Compound & Space group & Case & Theory & Energy of a vacancy of the most electronegative element [eV] & Change of the net moment by a vacancy [μB] \\
\hline
Hf$_3$WC$_4$ & #65 & neutral carbon vacancy defect (v$_\text{C}$) & DFT-r2SCAN & 0.37 & 0.00 \\